Crystal & Symmetry & Theory & Electronic heat capacity coefficient [mJ/(mol K²)] \\
\hline
tetragonal Nb-Pd compound NbPd$_4$ & No. 87 & PBEsol+DMFT & 7.550 \\